{"compound": "Rb₂HgSnTe₄", "space_group": "I4̄2m, tetragonal", "system": "n-type carriers", "method": "HSE06 + spin-orbit coupling", "thermopower at room temperature for a doping level of 1e+18 cm⁻³ [uV/K]": -336, "thermopower at room temperature for a doping level of 1e+19 cm⁻³ [uV/K]": -153, "thermopower at room temperature for a doping level of 1e+20 cm⁻³ [uV/K]": -42}
{"compound": "kesterite-type Cu₂MgSnSe₄", "system": "n-type carriers", "method": "HSE06 + spin-orbit coupling", "thermopower at room temperature for a doping level of 1e+18 cm⁻³ [uV/K]": -236, "thermopower at room temperature for a doping level of 1e+19 cm⁻³ [uV/K]": -86, "thermopower at room temperature for a doping level of 1e+20 cm⁻³ [uV/K]": -54}
{"compound": "AgAs₂", "space_group": "P2₁/c, monoclinic", "system": "hole carriers", "method": "HSE06 + spin-orbit coupling", "thermopower at room temperature for a doping level of 1e+18 cm⁻³ [uV/K]": 446, "thermopower at room temperature for a doping level of 1e+19 cm⁻³ [uV/K]": 260, "thermopower at room temperature for a doping level of 1e+20 cm⁻³ [uV/K]": 147, "thermopower at room temperature for a doping level of 1e+21 cm⁻³ [uV/K]": 55}
{"compound": "CaSeO₄", "space_group": "Cmce, orthorhombic", "system": "n-type carriers", "method": "HSE06 + spin-orbit coupling", "thermopower at room temperature for a doping level of 1e+18 cm⁻³ [uV/K]": -414, "thermopower at room temperature for a doping level of 1e+19 cm⁻³ [uV/K]": -222, "thermopower at room temperature for a doping level of 1e+20 cm⁻³ [uV/K]": -74}
{"compound": "Ca3P6O6N8", "space_group": "P-3", "system": "electrons", "method": "r²SCAN + spin-orbit coupling", "thermopower at room temperature for a doping level of 1e+18 cm⁻³ [uV/K]": -486, "thermopower at room temperature for a doping level of 1e+19 cm⁻³ [uV/K]": -292, "thermopower at room temperature for a doping level of 1e+20 cm⁻³ [uV/K]": -128, "thermopower at room temperature for a doping level of 1e+21 cm⁻³ [uV/K]": -69}
{"compound": "Ba₃CaBi₂O₉", "space_group": "P3̄m1, trigonal", "system": "n-type carriers", "method": "HSE06 + spin-orbit coupling", "thermopower at room temperature for a doping level of 1e+18 cm⁻³ [uV/K]": -315, "thermopower at room temperature for a doping level of 1e+19 cm⁻³ [uV/K]": -138, "thermopower at room temperature for a doping level of 1e+20 cm⁻³ [uV/K]": -37}
{"compound": "WSeS", "space_group": "P-3m1", "system": "holes", "method": "r²SCAN + spin-orbit coupling", "remark": "The undoped crystal's own electrons and holes change the coefficient by 10 μV/K or more up to 10¹⁸ per cm³ at 900 K, and the second set's often at heavier doping and lower temperature too. Those values hang on the gap, and on giving electrons and holes the same relaxation time. r2SCAN usually makes a gap too narrow. HSE06 gives these bands a gap of 1.33 eV", "thermopower at room temperature for a doping level of 1e+18 cm⁻³ [uV/K]": 464, "thermopower at room temperature for a doping level of 1e+19 cm⁻³ [uV/K]": 270, "thermopower at room temperature for a doping level of 1e+20 cm⁻³ [uV/K]": 103, "thermopower at room temperature for a doping level of 1e+21 cm⁻³ [uV/K]": 35}
{"compound": "AuSiP", "space_group": "R3m", "system": "electrons", "method": "HSE06 + spin-orbit coupling", "thermopower at room temperature for a doping level of 1e+18 cm⁻³ [uV/K]": -372, "thermopower at room temperature for a doping level of 1e+19 cm⁻³ [uV/K]": -192, "thermopower at room temperature for a doping level of 1e+20 cm⁻³ [uV/K]": -76}
{"compound": "Al₄(P₂S₆)₃", "space_group": "C2, monoclinic", "system": "hole carriers", "method": "r²SCAN + spin-orbit coupling", "thermopower at room temperature for a doping level of 1e+18 cm⁻³ [uV/K]": 634, "thermopower at room temperature for a doping level of 1e+19 cm⁻³ [uV/K]": 437, "thermopower at room temperature for a doping level of 1e+20 cm⁻³ [uV/K]": 246, "thermopower at room temperature for a doping level of 1e+21 cm⁻³ [uV/K]": 98}
{"compound": "GeTa2O6", "space_group": "Cc", "system": "holes", "method": "HSE06 + spin-orbit coupling", "thermopower at room temperature for a doping level of 1e+18 cm⁻³ [uV/K]": 638, "thermopower at room temperature for a doping level of 1e+19 cm⁻³ [uV/K]": 439, "thermopower at room temperature for a doping level of 1e+20 cm⁻³ [uV/K]": 243, "thermopower at room temperature for a doping level of 1e+21 cm⁻³ [uV/K]": 74}
{"compound": "LiSrAlF6", "space_group": "P-31c", "system": "electrons", "method": "r²SCAN + spin-orbit coupling", "thermopower at room temperature for a doping level of 1e+18 cm⁻³ [uV/K]": -422, "thermopower at room temperature for a doping level of 1e+19 cm⁻³ [uV/K]": -229, "thermopower at room temperature for a doping level of 1e+20 cm⁻³ [uV/K]": -77}
{"compound": "SrP2", "space_group": "P21/c", "system": "electrons", "method": "HSE06 + spin-orbit coupling", "thermopower at room temperature for a doping level of 1e+18 cm⁻³ [uV/K]": -424, "thermopower at room temperature for a doping level of 1e+19 cm⁻³ [uV/K]": -232, "thermopower at room temperature for a doping level of 1e+20 cm⁻³ [uV/K]": -79, "thermopower at room temperature for a doping level of 1e+21 cm⁻³ [uV/K]": -45}
{"compound": "Ba3MgPtO6", "space_group": "R-3c", "system": "electrons", "method": "HSE06 + spin-orbit coupling", "remark": "The electrons are so heavy that they may hop rather than move in bands, which the calculation assumes", "thermopower at room temperature for a doping level of 1e+18 cm⁻³ [uV/K]": -778, "thermopower at room temperature for a doping level of 1e+19 cm⁻³ [uV/K]": -580, "thermopower at room temperature for a doping level of 1e+20 cm⁻³ [uV/K]": -382, "thermopower at room temperature for a doping level of 1e+21 cm⁻³ [uV/K]": -190}
{"compound": "AuRhS₂", "space_group": "R3̄m, rhombohedral", "system": "hole carriers", "method": "HSE06 + spin-orbit coupling", "thermopower at room temperature for a doping level of 1e+18 cm⁻³ [uV/K]": 606, "thermopower at room temperature for a doping level of 1e+19 cm⁻³ [uV/K]": 409, "thermopower at room temperature for a doping level of 1e+20 cm⁻³ [uV/K]": 218, "thermopower at room temperature for a doping level of 1e+21 cm⁻³ [uV/K]": 62}
{"compound": "SiAsS₃", "space_group": "C2/m, monoclinic", "system": "hole carriers", "method": "r²SCAN + spin-orbit coupling", "thermopower at room temperature for a doping level of 1e+18 cm⁻³ [uV/K]": 617, "thermopower at room temperature for a doping level of 1e+19 cm⁻³ [uV/K]": 420, "thermopower at room temperature for a doping level of 1e+20 cm⁻³ [uV/K]": 228, "thermopower at room temperature for a doping level of 1e+21 cm⁻³ [uV/K]": 69}
{"compound": "D022 TaAl₃", "system": "n-type carriers", "method": "r²SCAN + spin-orbit coupling", "remark": "The undoped crystal's own electrons and holes change the coefficient by 10 μV/K or more up to 10²¹ per cm³ at 300 K, up to 10²¹ at 600 K and up to 10²¹ at 900 K, and the second set's often at heavier doping and lower temperature too. Those values hang on the overlap, and on giving electrons and holes the same relaxation time. HSE06 gives these bands no gap", "thermopower at room temperature for a doping level of 1e+18 cm⁻³ [uV/K]": -13, "thermopower at room temperature for a doping level of 1e+19 cm⁻³ [uV/K]": -13, "thermopower at room temperature for a doping level of 1e+20 cm⁻³ [uV/K]": -17, "thermopower at room temperature for a doping level of 1e+21 cm⁻³ [uV/K]": -15}
{"compound": "anatase TiO₂", "system": "hole carriers", "method": "HSE06 + spin-orbit coupling", "thermopower at room temperature for a doping level of 1e+18 cm⁻³ [uV/K]": 671, "thermopower at room temperature for a doping level of 1e+19 cm⁻³ [uV/K]": 473, "thermopower at room temperature for a doping level of 1e+20 cm⁻³ [uV/K]": 278, "thermopower at room temperature for a doping level of 1e+21 cm⁻³ [uV/K]": 119}
{"compound": "zincblende ZnS", "space_group": "F4̄3m, cubic", "system": "hole carriers", "method": "r²SCAN + spin-orbit coupling", "thermopower at room temperature for a doping level of 1e+18 cm⁻³ [uV/K]": 584, "thermopower at room temperature for a doping level of 1e+19 cm⁻³ [uV/K]": 388, "thermopower at room temperature for a doping level of 1e+20 cm⁻³ [uV/K]": 205, "thermopower at room temperature for a doping level of 1e+21 cm⁻³ [uV/K]": 66}
{"compound": "Mg5CdS6", "space_group": "C2/m", "system": "electrons", "method": "r²SCAN + spin-orbit coupling", "thermopower at room temperature for a doping level of 1e+18 cm⁻³ [uV/K]": -460, "thermopower at room temperature for a doping level of 1e+19 cm⁻³ [uV/K]": -267, "thermopower at room temperature for a doping level of 1e+20 cm⁻³ [uV/K]": -103, "thermopower at room temperature for a doping level of 1e+21 cm⁻³ [uV/K]": -24}
{"compound": "CdI2-type NiO₂", "system": "hole carriers", "method": "r²SCAN+U + spin-orbit coupling", "remark": "The undoped crystal's own electrons and holes change the coefficient by 10 μV/K or more up to 10¹⁸ per cm³ at 900 K, and the second set's often at heavier doping and lower temperature too. Those values hang on the gap, and on giving electrons and holes the same relaxation time. HSE06 gives these bands a gap of 2.49 eV", "thermopower at room temperature for a doping level of 1e+18 cm⁻³ [uV/K]": 777, "thermopower at room temperature for a doping level of 1e+19 cm⁻³ [uV/K]": 579, "thermopower at room temperature for a doping level of 1e+20 cm⁻³ [uV/K]": 381, "thermopower at room temperature for a doping level of 1e+21 cm⁻³ [uV/K]": 185}
{"compound": "CaB₅O₇F₃", "space_group": "Cmc2₁, orthorhombic", "system": "n-type carriers", "method": "r²SCAN + spin-orbit coupling", "thermopower at room temperature for a doping level of 1e+18 cm⁻³ [uV/K]": -434, "thermopower at room temperature for a doping level of 1e+19 cm⁻³ [uV/K]": -241, "thermopower at room temperature for a doping level of 1e+20 cm⁻³ [uV/K]": -84}
{"compound": "Bi₂WO₆", "space_group": "C2/m, monoclinic", "system": "hole carriers", "method": "r²SCAN + spin-orbit coupling", "thermopower at room temperature for a doping level of 1e+18 cm⁻³ [uV/K]": 678, "thermopower at room temperature for a doping level of 1e+19 cm⁻³ [uV/K]": 480, "thermopower at room temperature for a doping level of 1e+20 cm⁻³ [uV/K]": 282, "thermopower at room temperature for a doping level of 1e+21 cm⁻³ [uV/K]": 84}
{"compound": "SrRh₂(P₂O₇)₂", "space_group": "P1̄, triclinic", "system": "n-type carriers", "method": "r²SCAN + spin-orbit coupling", "thermopower at room temperature for a doping level of 1e+18 cm⁻³ [uV/K]": -623, "thermopower at room temperature for a doping level of 1e+19 cm⁻³ [uV/K]": -426, "thermopower at room temperature for a doping level of 1e+20 cm⁻³ [uV/K]": -240, "thermopower at room temperature for a doping level of 1e+21 cm⁻³ [uV/K]": -99}
{"compound": "half-Heusler TiIrAs", "space_group": "F-43m", "system": "holes", "method": "r²SCAN + spin-orbit coupling", "remark": "The undoped crystal's own electrons and holes change the coefficient by 10 μV/K or more up to 10¹⁸ per cm³ at 900 K, and the second set's often at heavier doping and lower temperature too. Those values hang on the gap, and on giving electrons and holes the same relaxation time. r2SCAN usually makes a gap too narrow. HSE06 gives these bands a gap of 1.42 eV", "thermopower at room temperature for a doping level of 1e+18 cm⁻³ [uV/K]": 525, "thermopower at room temperature for a doping level of 1e+19 cm⁻³ [uV/K]": 329, "thermopower at room temperature for a doping level of 1e+20 cm⁻³ [uV/K]": 152, "thermopower at room temperature for a doping level of 1e+21 cm⁻³ [uV/K]": 55}